Computed values

According to r2SCAN, Th2CoNi (P21/m) has a unit cell volume of 169.0 Å³ and a number of atoms in the cell of 8.